Computed values

r2SCAN meta-GGA predicts that NbNiRhGa (I-4m2) has a Ni NQCC (absolute value) of 15.4 MHz, a position of the highest-frequency peak in the nickel NQR spectrum of 7.72 MHz, a zz component of the Rh electric-field-gradient tensor in its principal axis system of -2.87 ×10²¹ V/m², a rhodium electric field gradient (EFG) asymmetry parameter of 0.00, a zz component of the Ga electric-field-gradient tensor in its principal axis system of 4.97 ×10²¹ V/m² and a gallium electric field gradient (EFG) asymmetry parameter of 0.00.
r2SCAN meta-GGA predicts that CuPt₅Mg₂ (I4/mmm, no. 139) has a Cu NQCC (absolute value) of 11.0 MHz and a position of the highest-frequency peak in the copper NQR spectrum of 5.51 MHz.
r2SCAN meta-GGA gives Sn₂In₃PtCa₃ (P6̄2m, no. 189) an In NQCC (absolute value) of 185 MHz, a position of the highest-frequency peak in the indium NQR spectrum of 30.7 MHz, a zz component of the Sn electric-field-gradient tensor in its principal axis system of -23.7 ×10²¹ V/m² and a tin electric field gradient (EFG) asymmetry parameter of 0.00.
r2SCAN+rVV10 gives Sr2(CN2)I2 (C2/m) an I NQCC (absolute value) of 103 MHz and a position of the highest-frequency peak in the iodine NQR spectrum of 30.5 MHz.
r2SCAN meta-GGA gives BaErCuS3 (Cmcm) a Cu NQCC (absolute value) of 7.05 MHz and a position of the highest-frequency peak in the copper NQR spectrum of 3.72 MHz.
r2SCAN+rVV10 gives GaNaRb₂I₄ (P2/m, no. 10) a Ga NQCC (absolute value) of 1.90 MHz and a position of the highest-frequency peak in the gallium NQR spectrum of 0.952 MHz.
r2SCAN meta-GGA gives InNbTi₂ (P4/mmm, no. 123) a Nb NQCC (absolute value) of 73.4 MHz, a position of the highest-frequency peak in the niobium NQR spectrum of 12.2 MHz, a zz component of the In electric-field-gradient tensor in its principal axis system of -10.1 ×10²¹ V/m², an indium electric field gradient (EFG) asymmetry parameter of 0.00, an In NQCC (absolute value) of 188 MHz and a position of the highest-frequency peak in the indium NQR spectrum of 31.3 MHz.
r2SCAN meta-GGA predicts that Zn₂Rh₄MnZr (P4/mmm, no. 123) has a Mn NQCC (absolute value) of 3.90 MHz, a position of the highest-frequency peak in the manganese NQR spectrum of 1.05 MHz, a zz component of the Rh electric-field-gradient tensor in its principal axis system of -2.30 ×10²¹ V/m² and a rhodium electric field gradient (EFG) asymmetry parameter of 0.58.
r2SCAN+rVV10 predicts that CuMnP2S6 (C2) has a Mn NQCC (absolute value) of 15.7 MHz, a position of the highest-frequency peak in the manganese NQR spectrum of 4.44 MHz, a zz component of the P electric-field-gradient tensor in its principal axis system of -1.39 ×10²¹ V/m² and a phosphorus electric field gradient (EFG) asymmetry parameter of 0.87.
r2SCAN meta-GGA gives Ba₂GdCmO₆ (Fm3̄m, no. 225) a Gd NQCC (absolute value) of 181 MHz, a position of the highest-frequency peak in the gadolinium NQR spectrum of 90.6 MHz, a zz component of the O electric-field-gradient tensor in its principal axis system of 4.74 ×10²¹ V/m², an oxygen electric field gradient (EFG) asymmetry parameter of 0.00, an O NQCC (absolute value) of 2.93 MHz and a position of the highest-frequency peak in the oxygen NQR spectrum of 0.880 MHz.
r2SCAN+rVV10 predicts that C15H16N2OS (P21) has a S NQCC (absolute value) of 34.0 MHz and a position of the highest-frequency peak in the sulfur NQR spectrum of 18.7 MHz.
r2SCAN meta-GGA gives Mo₃ZrRb₂O₁₂ (C2/c, no. 15) a Zr NQCC (absolute value) of 18.0 MHz and a position of the highest-frequency peak in the zirconium NQR spectrum of 5.02 MHz.
r2SCAN+rVV10 gives VPu₂K₂S₆ (C2/m, no. 12) a V NQCC (absolute value) of 2.42 MHz and a position of the highest-frequency peak in the vanadium NQR spectrum of 0.494 MHz.
r2SCAN meta-GGA predicts that Cu6TiVSe8 (P-4m2) has a V NQCC (absolute value) of 0.557 MHz and a position of the highest-frequency peak in the vanadium NQR spectrum of 0.119 MHz.
r2SCAN+rVV10 gives C₂₂H₃₂Cl₂Cu₂N₆O₁₀ (P1̄, no. 2) a Cl NQCC (absolute value) of 0.825 MHz and a position of the highest-frequency peak in the chlorine NQR spectrum of 0.429 MHz.
r2SCAN meta-GGA gives In₂Ba₃O₅Cl₂ (I4/mmm, no. 139) a Cl NQCC (absolute value) of 3.87 MHz and a position of the highest-frequency peak in the chlorine NQR spectrum of 1.93 MHz.
r2SCAN+rVV10 predicts that ScCeBa₃S₆ (R3̄c, no. 167) has a Sc NQCC (absolute value) of 5.09 MHz, a position of the highest-frequency peak in the scandium NQR spectrum of 1.09 MHz, a zz component of the S electric-field-gradient tensor in its principal axis system of -0.82 ×10²¹ V/m², a sulfur electric field gradient (EFG) asymmetry parameter of 0.64, a S NQCC (absolute value) of 1.37 MHz and a position of the highest-frequency peak in the sulfur NQR spectrum of 0.732 MHz.
r2SCAN meta-GGA gives Co₂CaSi₂ (I4/mmm, no. 139) a Co NQCC (absolute value) of 31.0 MHz, a position of the highest-frequency peak in the cobalt NQR spectrum of 6.63 MHz, a zz component of the Si electric-field-gradient tensor in its principal axis system of 2.59 ×10²¹ V/m² and a silicon electric field gradient (EFG) asymmetry parameter of 0.00.
r2SCAN meta-GGA predicts that Al₄Ni₂LuLa (Amm2, no. 38) has a Lu NQCC (absolute value) of 1710 MHz and a position of the highest-frequency peak in the lutetium NQR spectrum of 349 MHz.
r2SCAN meta-GGA predicts that Ba2Pd4InGa3 (P-4m2) has an In NQCC (absolute value) of 37.2 MHz and a position of the highest-frequency peak in the indium NQR spectrum of 6.20 MHz.
r2SCAN meta-GGA gives InPtMg₂Sr (I4mm, no. 107) a Mg NQCC (absolute value) of 4.75 MHz, a position of the highest-frequency peak in the magnesium NQR spectrum of 1.27 MHz, a zz component of the In electric-field-gradient tensor in its principal axis system of -10.9 ×10²¹ V/m², an indium electric field gradient (EFG) asymmetry parameter of 0.00, an In NQCC (absolute value) of 204 MHz and a position of the highest-frequency peak in the indium NQR spectrum of 34.0 MHz.
r2SCAN meta-GGA gives Ir₄LaCaSi₄ (P4/mmm, no. 123) a La NQCC (absolute value) of 47.4 MHz and a position of the highest-frequency peak in the lanthanum NQR spectrum of 10.2 MHz.
r2SCAN+U predicts that NiSrO₃ (P6₃mc, no. 186) has a Ni NQCC (absolute value) of 6.36 MHz, a position of the highest-frequency peak in the nickel NQR spectrum of 3.18 MHz, a zz component of the O electric-field-gradient tensor in its principal axis system of -12.9 ×10²¹ V/m², an oxygen electric field gradient (EFG) asymmetry parameter of 0.10, an O NQCC (absolute value) of 7.99 MHz and a position of the highest-frequency peak in the oxygen NQR spectrum of 2.39 MHz.
r2SCAN meta-GGA gives CaZrTi2O7 (C2/c) a Zr NQCC (absolute value) of 19.4 MHz and a position of the highest-frequency peak in the zirconium NQR spectrum of 5.61 MHz.
r2SCAN meta-GGA predicts that Ga₂In₂Pt₄Ba₃ (P3̄m1, no. 164) has a Ga NQCC (absolute value) of 54.1 MHz and a position of the highest-frequency peak in the gallium NQR spectrum of 27.1 MHz.
r2SCAN+rVV10 predicts that CsRbUSe3 (C2/c) has a Rb NQCC (absolute value) of 12.8 MHz and a position of the highest-frequency peak in the rubidium NQR spectrum of 6.88 MHz.
r2SCAN+rVV10 gives Ba2LaAg5Se6 (C2/m) a La NQCC (absolute value) of 16.6 MHz and a position of the highest-frequency peak in the lanthanum NQR spectrum of 3.30 MHz.
r2SCAN meta-GGA predicts that La2MgIr4As3 (P-4m2) has a Mg NQCC (absolute value) of 3.37 MHz and a position of the highest-frequency peak in the magnesium NQR spectrum of 1.01 MHz.
r2SCAN meta-GGA predicts that ScMn6AlGe5 (P-6m2) has a Mn NQCC (absolute value) of 43.9 MHz, a position of the highest-frequency peak in the manganese NQR spectrum of 12.6 MHz, a zz component of the Al electric-field-gradient tensor in its principal axis system of -5.25 ×10²¹ V/m², an aluminum electric field gradient (EFG) asymmetry parameter of 0.00, an Al NQCC (absolute value) of 18.6 MHz and a position of the highest-frequency peak in the aluminum NQR spectrum of 5.58 MHz.
r2SCAN meta-GGA gives CoMn₂ (I4/mmm, no. 139) a Co NQCC (absolute value) of 16.1 MHz and a position of the highest-frequency peak in the cobalt NQR spectrum of 3.45 MHz.
r2SCAN+rVV10 gives La₂CaAs₃ (P3̄m1, no. 164) a La NQCC (absolute value) of 9.36 MHz and a position of the highest-frequency peak in the lanthanum NQR spectrum of 2.00 MHz.
r2SCAN meta-GGA gives GaKF₄ (Cmcm, no. 63) a Ga NQCC (absolute value) of 36.2 MHz and a position of the highest-frequency peak in the gallium NQR spectrum of 18.1 MHz.